Simulation summary

crystal	space group	theory	result
monoclinic CdZn4SeS3Te	C2	r²SCAN	cell volume V 917.0 Å³; number of formula units Z 4
rhombohedral NaAg2AlF6	R-3	r²SCAN	conventional cell volume (hexagonal axes, 30 atoms) 371.2 Å³
β-Sn3N4	-	GGA-PBE	unit cell volume (14 atoms) 243.8 Å³
TiWO5	Pmn21	MACE-MPA-0 (machine-learned potential)	volume of the conventional unit cell 191.9 Å³; number of formula units Z 2; volume per atom 13.71 Å³
MgBeTe2	P-4m2	r²SCAN+rVV10	cell volume V (Z = 1) 110.4 Å³
monoclinic NaCrO2	C2/m	MACE-MPA-0 (machine-learned potential)	volume of the unit cell (Z = 2) 87.04 Å³
monoclinic ZnMoO4	C2/c	GGA-PBEsol	unit cell volume 271.7 Å³; number of atoms in the cell 24
Al2NP	Pmn21	PET-OMAD-S (machine-learned potential)	unit cell volume (Z = 2) 116.5 Å³
Sc4SbTe4	C2/m	r²SCAN+rVV10	cell volume (Z = 2) 495.4 Å³
BaAg3Si	R3m	HSE12s	volume of the conventional unit cell (hexagonal axes, Z = 3) 365.6 Å³; volume per atom 24.37 Å³
Pb4ZnSeTe4	I4/mmm	SCAN+rVV10	cell volume V 634.5 Å³; number of atoms in the cell 20; volume per atom 31.73 Å³
FeCoNi14	Amm2	r²SCAN	volume of the conventional unit cell 340.2 Å³; number of formula units Z 2
orthorhombic V2S5	Pmmn	r²SCAN+D3(BJ)	volume of the conventional unit cell 343.2 Å³; number of atoms in the cell 14
zinc-blende InP	F-43m	GGA-PBE	cell volume (8 atoms) 213.5 Å³
Ta2Ti	I4/mmm	MS-PBEl	cell volume V (Z = 2) 105.5 Å³
Ba2TaSbO6	Fm-3m	r²SCAN	unit-cell volume (40 atoms) 619.2 Å³
monoclinic GeO2	C2	GGA-PBEsol	unit-cell volume 471.8 Å³; number of formula units Z 8; volume per atom 19.66 Å³
trigonal In3AlP2Sb2	P3m1	PET-OMAD-S (machine-learned potential)	unit cell volume (8 atoms) 226.1 Å³; volume per atom 28.27 Å³
CsCl-type ZrRu	-	vdW-DF-cx	unit-cell volume (Z = 1) 33.92 Å³
Au5Pb	R32	HSE	unit cell volume (hexagonal axes) 344.4 Å³; number of atoms in the cell 18
tetragonal RbLaSn2O6	P4/mmm	MACE-MPA-0 (machine-learned potential)	volume of the conventional unit cell 139.9 Å³; number of atoms in the cell 10
TaW3B4	Pmm2	r²SCAN	unit-cell volume 84.40 Å³; number of atoms in the cell 8; volume per atom 10.55 Å³
LaInSe2	Pmc21	HSE	volume of the conventional unit cell 212.2 Å³; number of formula units Z 2
monoclinic NaAgS5	P2/c	r²SCAN	cell volume 339.1 Å³; number of formula units Z 2